DFT results

* cubic BAs, n-type conduction: r2SCAN+SOC S at carrier concentration 1e+18 cm⁻³ and T = 300 K -516 uV/K, S at carrier concentration 1e+19 cm⁻³ and T = 300 K -320 uV/K, S at carrier concentration 1e+20 cm⁻³ and T = 300 K -140 uV/K, S at carrier concentration 1e+21 cm⁻³ and T = 300 K -38 uV/K
* WLa6O12 (R-3, no. 148), W_La: r2SCAN with HSE06 band edges number of singly occupied orbitals in the +3 charge state 0.00, number of singly occupied orbitals in the +2 charge state 1, number of singly occupied orbitals in the 0 charge state 1
* RhHoSr3O6 (R-3c, no. 167): DFT-r2SCAN dω/dP of the highest-frequency phonon 4.7 cm-1/GPa, Grüneisen parameter of the highest-frequency mode 0.94, lowest mode Grüneisen constant from 50 cm-1 upwards 0.92, bulk modulus 118 GPa
* CuNi3 (Pmm2, no. 25), Co_Ni (site 1 of 3), substitution level 1/24: DFT-r2SCAN ΔE_sub 0.11 eV
* CrSrO3 (P2_1/m, no. 11): DFT-r2SCAN antiferromagnetic-to-paramagnetic transition temperature 221 K, mean-field critical temperature 332 K, paramagnetic Curie–Weiss temperature -131 K, bandwidth of spin-wave excitations 127 meV, speed of the fastest magnons 30 km/s; vs experimental value: CrSrO3 (tetragonal perovskite, P4/mmm): Néel temperature 40 K (approximate; minority tetragonal phase)
* ScSbO4 (P2/c, no. 13): r2SCAN+rVV10 magnetization M 0.00 μB per atom
* SrI2·H2O (Pnma, no. 62): DFT-HSE06 theoretical Eg 4.77 eV
* NiMn3Sc2 (C2/m, no. 12): DFT-r2SCAN magnetization M 0.00 μB per atom
* MnGe (P213), dilute P solute: DFT-r2SCAN (remark: it replaces Ge; with a chemical potential of 0.0 eV for the replaced atom) solution energy E_sol (elemental solute reference) -0.52 eV
* Zn2NiRh (P4/mmm, no. 123): WC electronic density of states near the Fermi level (within about 0.2 eV) 0.344 states/eV per atom, mean Fermi speed 5.290 10⁵ m/s
* TaHgCsCl6 (P312, no. 149): r2SCAN+rVV10 shifted to the HSE06 gap n∞ 1.98, high-frequency dielectric constant ε∞ 3.91, real refractive index (589 nm) 2.64, Δn(λ → ∞) 0.218, birefringence value (Δn) at λ = 589 nm 1.017, threshold energy for direct absorption of 1 per micrometer 2.24 eV
* K2Cu(C2O4)2·4H2O (P2_1/c, no. 14): r2SCAN+rVV10 magnetization M 0.04 μB per atom